Calculated properties

Task: estimate the r2SCAN+rVV10 result for the V(110)/YB₄(100) interface.
Answer: work of separation 3.46 J m-2, closest atomic contact across the interface 2.14 angstrom and contact potential difference Φ(V) − Φ(YB₄) 1.12 eV

Q: What does r2SCAN+U give for Ba₂MoO₄ (barium molybdenum oxide) [Immm]?
A: The C11 is 270 GPa, the C12 is 60.0 GPa, the C13 is 75.3 GPa, the C22 is 218 GPa, the C23 is 76.5 GPa and the C33 is 191 GPa.

Task: estimate the DFT (r2SCAN) result for intermetallic Ba₅In₂ [Ibam].
Answer: magnetic moment at the In site -0.11 Bohr magnetons

Q: What does r2SCAN+DMFT at 600 K with a fixed double counting give for MgTi₂CN₂ [P-3m1] (double counting: fixed, bands: r2scan, kelvin: 600)?
A: The magnetic-ion contribution to the states at the poorer edge of the DMFT gap (0 if there is no gap or a wide band sets it) is 0.00 %.

Q: What does r2SCAN+U give for the O 1s core level of perovskite gadolinium nickelate [Pnma]?
A: The binding energy EB (EF = 0) is 527.84 eV.

Q: What does hybrid DFT (HSE06) give for ScAgTe₂ (scandium silver telluride) [P-42₁m]?
A: The a-axis lattice constant is 6.920 angstrom, the c-axis length is 4.475 angstrom, the ρ_calc is 6.324 g/cm3, the average nearest-neighbour interatomic distance is 2.844 angstrom and the shortest interatomic distance is 2.816 angstrom.

Task: estimate the DFT (r2SCAN) result for Sc8Ni2Zn [C2/m].
Answer: Drude plasma energy ħΩ_p 1.98 eV, square root of the mean-square Fermi velocity 1.98 ×10⁵ m/s, resistivity–mean free path product (ρλ) 27.0 ×10⁻¹⁶ Ω m², minimum plasma energy ħω_p 1.07 eV, largest principal plasma frequency 2.69 eV and resistivity scaling figure of merit ρλ for the best axis 14.6 ×10⁻¹⁶ Ω m²

Q: What does hybrid DFT (HSE06) give for calcium bromide chloride [P3m1]?
A: The calculated bandgap energy is 6.22 eV.

Task: estimate the r2SCAN+U result for FeTi(PO₄)₂ [P2₁/m].
Answer: distance to the convex hull 26 meV per atom and ρ_calc 3.41 g/cm3

Q: What does r2SCAN with HSE06 band edges give for N(O) in BaMoO₃(SeO₃) [P2₁/c] (Wyck. 4e, frac. coords [0.06, 0.02, 0.23]) (remark: further charges may be stable)?
A: The FWHM at 300 K of the luminescence from electron capture by a centre of charge 0 is 0.65 eV.

Task: estimate the r2SCAN+rVV10 result for C₇H₇ClCoN₂O₄ [C2/c].
Answer: mean Co Bader volume 9.7 Å3, mean C Bader volume 7.8 Å3, mean O Bader volume 14.4 Å3, mean N Bader volume 11.0 Å3, mean H Bader volume 5.6 Å3 and mean Cl Bader volume 34.1 Å3

Q: What does DFT (r2SCAN) give for Sr3Au8 [Immm]?
A: The electron occupation of the 5d subshell per gold atom is 9.8 and the mean energy of the filled gold 5d states measured from the Fermi level is -4.31 eV.

Task: estimate the r2SCAN shifted to the HSE06 gap result for CsTlPuO₄ (cesium thallium plutonium oxide) [Imma].
Answer: static refractive index n(0) 2.11, optical permittivity ε_opt 4.47, RI at 589 nm 2.40, Δn(λ → ∞) 0.421, birefringence Δn at 589 nm 0.987 and direct optical absorption onset E_onset at 1 μm⁻¹ 2.46 eV

Task: estimate the r2SCAN+rVV10 result for potassium auride oxide(210) surface [Pm-3m] (terminated by a half-occupied layer of KAu over K₂O).
Answer: calculated electronic band gap of the surface 0.48 eV

Task: estimate the DFT (r2SCAN) result for intermetallic Ni₅Al₃ [Cmmm].
Answer: highest phonon energy ħω_max 52 meV

Q: What does N12-SX give for a (110) slab of HgZnSe₂ (mercury zinc selenide) [I-42d] (film thickness 10.4 Å)?
A: The calculated bandgap energy is 1.76 eV.